Simulation summary

PBEsol predicts that Heusler Co2MnGa has a unit cell volume (16 atoms) of 179.1 Å³.
HSE06 predicts that Ba3Si2O7 (C2) has a volume of the conventional unit cell of 384.0 Å³ and a number of atoms in the cell of 24.
r2SCAN predicts that CuCrTeO6 (Pnn2) has a cell volume V (18 atoms) of 185.0 Å³.
r²SCAN+rVV10 predicts that Ag2BeSiSe2S2 (Pc) has a volume of the unit cell (16 atoms) of 329.0 Å³.